We ran DFT (r2SCAN) on Na2CePuS4 in P2/m, #10 and found that its ΔE_hull is 1 meV atom⁻¹, its atomisation energy per atom is 4.66 eV/atom, its mass density is 4.76 g cm⁻³ and its formation enthalpy with spin-orbit coupling is -2.004 eV/atom.
When C6H3F3 in C2/c, #15 is calculated with r2SCAN+rVV10, the ΔE_hull is 338 meV atom⁻¹, the atomisation energy per atom is 5.16 eV/atom and the mass density is 1.74 g cm⁻³.